DFT results

compound, symmetry, method, result
rhombohedral NaBiSe2, R-3m, DFT-LDA, "volume of the conventional unit cell (hexagonal axes, 12 atoms) 304.2 Å³"
B31 RhGe, -, PET-MAD-S 1.6 (machine-learned potential), unit-cell volume (Z = 4) 122.2 Å³